DFT results

r2SCAN+rVV10 gives Ra3As2S8 in R-3c a volume of the conventional unit cell (hexagonal axes) of 2510 Å³ and a number of atoms in the cell of 78. r2SCAN gives Hf4O (hafnium oxide) in Pm-3m, no. 221 (remark: doubtful) a volume of the conventional unit cell (5 atoms) of 90.65 Å³ and a volume per atom of 18.13 Å³. r2SCAN predicts that Ca2AgSi (calcium silver silicide) in C2/m, no. 12 has a volume of the conventional unit cell of 409.8 Å³, a number of formula units Z of 4 and a volume per atom of 25.61 Å³. r2SCAN+rVV10 predicts that MnZrSe3 (manganese zirconium selenide) in P-1, no. 2 has a volume of the conventional unit cell of 237.4 Å³ and a number of formula units Z of 2. r2SCAN gives Ca5Sc2O8 (calcium scandium oxide) in C2/m, no. 12 a volume of the conventional unit cell of 411.0 Å³, a number of formula units Z of 2 and a volume per atom of 13.70 Å³. r2SCAN predicts that NiIr7 in I4/mmm has a volume of the conventional unit cell of 221.3 Å³, a number of formula units Z of 2 and a volume per atom of 13.83 Å³. PBEsol predicts that Hf4AlGa in I422 has a volume of the conventional unit cell of 232.3 Å³ and a number of formula units Z of 2. r2SCAN predicts that the Lu-Y-Co compound LuYCo4 in F-43m, no. 216 has a volume of the conventional unit cell (Z = 4) of 359.5 Å³.